Compound  Symmetry  Functional  Result
rhombohedral Bi2SrTe4  R-3m  r2SCAN+rVV10  unit cell volume (hexagonal axes) 762.1 Å³; number of formula units Z 3; volume per atom 36.29 Å³
orthorhombic CSi2  Imma  LDA  volume of the unit cell (Z = 4) 142.8 Å³
Ba2CdTe2F2  P-4m2  r2SCAN  cell volume (Z = 1) 199.9 Å³
orthorhombic Lu2MgSe4  Imma  r2SCAN+rVV10  conventional cell volume 687.1 Å³; number of formula units Z 4